Calculated properties

When BaSr2Cd6N6 (space group P-31m, trigonal) is calculated with N12, the conventional cell volume (15 atoms) is 252.5 Å³.

When Zn3WO5 (space group P3, trigonal) is calculated with DFT-r2SCAN, the conventional cell volume (Z = 6) is 622.6 Å³.

When FeNbO4 (space group Pnc2, orthorhombic) is calculated with DFT-PBEsol (remark: not the ground state), the cell volume V is 130.1 Å³ and the number of atoms in the cell is 12.

We ran DFT-r2SCAN on SrSnO2 (space group Pmmn, orthorhombic) and found that its conventional cell volume (Z = 2) is 169.3 Å³.

We ran DFT-r2SCAN on BeZn2P2 (space group P1, triclinic) and found that its volume of the unit cell is 661.6 Å³ and its number of atoms in the cell is 40.

When BaSbSe2F (space group P21/c) is calculated with r2SCAN+D3(BJ)-ATM, the unit-cell volume (Z = 4) is 556.3 Å³ and the volume per atom is 27.81 Å³.

When NaIO3 (space group Pnma, orthorhombic) is calculated with r2SCAN+rVV10, the volume of the unit cell (Z = 4) is 286.0 Å³ and the volume per atom is 14.30 Å³.

We ran vdW-DF-cx on Ta3Pd (space group Pm-3n, cubic) and found that its unit cell volume (Z = 2) is 136.2 Å³ and its volume per atom is 17.03 Å³.

We ran r2SCAN+rVV10 on HgZnS2 (space group R3m, rhombohedral) and found that its unit cell volume (hexagonal axes) is 267.2 Å³ and its number of formula units Z is 3.

We ran PET-OMat-S (machine-learned potential) on Ba2NiLi (space group R3m, rhombohedral) and found that its unit cell volume (hexagonal axes, Z = 3) is 438.8 Å³.

We ran r2SCAN+rVV10 on Sm16Zn7GaSb32 (space group I-42m, tetragonal) and found that its unit cell volume is 2996 Å³, its number of formula units Z is 2 and its volume per atom is 26.75 Å³.

We ran DFT-r2SCAN on CeFeGe3 (space group I4mm, tetragonal) and found that its cell volume (Z = 2) is 185.6 Å³.

When TiGe2O6 (space group C2, monoclinic) is calculated with DFT-PBE, the conventional cell volume is 291.3 Å³ and the number of atoms in the cell is 18.

We ran PET-OMat-S (machine-learned potential) on Zr5Tl (space group P-62m, hexagonal) and found that its unit cell volume is 138.8 Å³ and its number of atoms in the cell is 6.

When ordered VSe0.75S0.25 (space group Pm, monoclinic) is calculated with DFT-r2SCAN, the unit-cell volume (8 atoms) is 123.0 Å³ and the volume per atom is 15.38 Å³.

When Ti3Mo3Al2C4 (space group P3m1) is calculated with DFT-PBE, the volume of the unit cell (Z = 1) is 149.5 Å³.